Calculated properties

Within BEEF-vdW, Rh3 Zn1 in #47 is found to have a cell volume per atom of 14.3 Å3/atom.
Mn1 N2 O8 Sr2 in #12 was studied in DFT-HSE06, where its cell volume per atom equals 13.4 Å3/atom.